DFT-r2SCAN gives La3Ir2B2N3 (space group I4/mmm) a stiffness coefficient c11 of 241 GPa, a stiffness coefficient c12 of 134 GPa, a stiffness coefficient c13 of 134 GPa, a stiffness coefficient c33 of 301 GPa, a stiffness coefficient c44 of 75.7 GPa and a stiffness coefficient c66 of 107 GPa.
r2SCAN+rVV10 gives LiUO2(AsO4)·4H2O (space group P4/n) a stiffness coefficient c16 of -5.3 GPa.
DFT-r2SCAN gives CaSc5 (space group Cm) a stiffness coefficient c46 of 1.4 GPa.
DFT-r2SCAN gives iridium(IV) selenide (space group Pnma) a stiffness coefficient c44 of 48.3 GPa, a stiffness coefficient c55 of 49.7 GPa and a stiffness coefficient c66 of 59.3 GPa.
DFT-r2SCAN gives La2Ga2Sn (space group Cmcm) a stiffness coefficient c44 of 38.1 GPa, a stiffness coefficient c55 of 61.8 GPa and a stiffness coefficient c66 of 35.8 GPa.
r2SCAN+rVV10 predicts that Ba3Si2P4 (space group C2/c) has a stiffness coefficient c44 of 23.7 GPa, a stiffness coefficient c55 of 22.0 GPa, a stiffness coefficient c66 of 22.1 GPa, a stiffness coefficient c15 of -7.1 GPa, a stiffness coefficient c25 of 5.4 GPa and a stiffness coefficient c35 of -12.6 GPa.
DFT-r2SCAN predicts that Ti5AlPb2 (space group I4/mcm) has a stiffness coefficient c11 of 203 GPa, a stiffness coefficient c12 of 53.2 GPa, a stiffness coefficient c13 of 64.5 GPa, a stiffness coefficient c33 of 178 GPa, a stiffness coefficient c44 of 57.3 GPa and a stiffness coefficient c66 of 67.4 GPa.
DFT-r2SCAN gives BaCu2In5 (space group Immm) a stiffness coefficient c44 of 28.5 GPa, a stiffness coefficient c55 of 25.4 GPa and a stiffness coefficient c66 of 39.4 GPa.
DFT-r2SCAN predicts that MoFePt4 (space group C2/m) has a stiffness coefficient c44 of 92.9 GPa, a stiffness coefficient c55 of 117 GPa, a stiffness coefficient c66 of 126 GPa, a stiffness coefficient c15 of 27.2 GPa, a stiffness coefficient c25 of -50.4 GPa and a stiffness coefficient c35 of 6.3 GPa.
DFT-r2SCAN gives AgZn3Al (space group Cm) a stiffness coefficient c44 of 29.1 GPa, a stiffness coefficient c55 of 26.0 GPa, a stiffness coefficient c66 of 36.7 GPa, a stiffness coefficient c15 of 2.1 GPa, a stiffness coefficient c25 of 4.2 GPa and a stiffness coefficient c35 of -7.5 GPa.
r2SCAN+U gives Ca5MnO6 (space group C2/m) a stiffness coefficient c44 of 79.1 GPa, a stiffness coefficient c55 of 78.4 GPa, a stiffness coefficient c66 of 71.3 GPa, a stiffness coefficient c15 of 0.0 GPa, a stiffness coefficient c25 of 2.1 GPa and a stiffness coefficient c35 of -2.2 GPa.
DFT-r2SCAN gives defect chalcopyrite HgAl2Se4 a stiffness coefficient c11 of 55.8 GPa, a stiffness coefficient c12 of 25.0 GPa, a stiffness coefficient c13 of 32.2 GPa, a stiffness coefficient c33 of 56.4 GPa, a stiffness coefficient c44 of 30.2 GPa and a stiffness coefficient c66 of 27.0 GPa.
DFT-r2SCAN predicts that Ca2YVO6 (space group P21/c) has a stiffness coefficient c46 of 11.8 GPa.
DFT-r2SCAN predicts that monoclinic potassium tetrafluoroargentate(II) has a stiffness coefficient c11 of 51.3 GPa, a stiffness coefficient c12 of 26.4 GPa, a stiffness coefficient c13 of 28.9 GPa, a stiffness coefficient c22 of 48.1 GPa, a stiffness coefficient c23 of 24.5 GPa and a stiffness coefficient c33 of 62.0 GPa.
DFT-r2SCAN gives La2Pt3Zn4Ga (space group P-4m2) a stiffness coefficient c11 of 135 GPa, a stiffness coefficient c12 of 81.4 GPa, a stiffness coefficient c13 of 101 GPa, a stiffness coefficient c33 of 146 GPa, a stiffness coefficient c44 of 25.4 GPa and a stiffness coefficient c66 of 10.8 GPa.
DFT-r2SCAN predicts that Y8RuZn2 (space group C2/m) has a stiffness coefficient c11 of 87.5 GPa, a stiffness coefficient c12 of 38.5 GPa, a stiffness coefficient c13 of 43.7 GPa, a stiffness coefficient c22 of 82.6 GPa, a stiffness coefficient c23 of 37.3 GPa and a stiffness coefficient c33 of 85.9 GPa.
DFT-r2SCAN predicts that La4Pd3Au5 (space group Pm) has a stiffness coefficient c11 of 105 GPa, a stiffness coefficient c12 of 76.6 GPa, a stiffness coefficient c13 of 56.6 GPa, a stiffness coefficient c22 of 98.9 GPa, a stiffness coefficient c23 of 79.1 GPa and a stiffness coefficient c33 of 138 GPa.
DFT-r2SCAN predicts that ZnSc6S5 (space group C2/m) has a stiffness coefficient c44 of 78.3 GPa, a stiffness coefficient c55 of 77.2 GPa, a stiffness coefficient c66 of 61.5 GPa, a stiffness coefficient c15 of -21.3 GPa, a stiffness coefficient c25 of 22.2 GPa and a stiffness coefficient c35 of 0.2 GPa.
DFT-r2SCAN gives ScHf5N4 (space group C2/m) a stiffness coefficient c46 of -3.6 GPa.
DFT-r2SCAN gives Pd2AgAu8 (space group C2/m) a stiffness coefficient c46 of 0.8 GPa.
r2SCAN+rVV10 gives Ga2SnTe (space group I-42d) a stiffness coefficient c11 of 70.3 GPa, a stiffness coefficient c12 of 36.4 GPa, a stiffness coefficient c13 of 33.6 GPa, a stiffness coefficient c33 of 71.8 GPa, a stiffness coefficient c44 of 33.7 GPa and a stiffness coefficient c66 of 35.9 GPa.
r2SCAN+U gives ZnCoO3 (space group C2/c) a stiffness coefficient c46 of 3.6 GPa.
r2SCAN+U predicts that Sr3Fe2(SeO3)6 (space group R-3c) has a stiffness coefficient c11 of 107 GPa, a stiffness coefficient c12 of 41.7 GPa, a stiffness coefficient c13 of 38.6 GPa, a stiffness coefficient c33 of 56.2 GPa, a stiffness coefficient c44 of 33.0 GPa and a stiffness coefficient c14 of 9.0 GPa.
DFT-r2SCAN gives Ca2BiAlO6 (space group P21/c) a stiffness coefficient c44 of 108 GPa, a stiffness coefficient c55 of 86.0 GPa, a stiffness coefficient c66 of 80.1 GPa, a stiffness coefficient c15 of 4.5 GPa, a stiffness coefficient c25 of 12.0 GPa and a stiffness coefficient c35 of -15.5 GPa.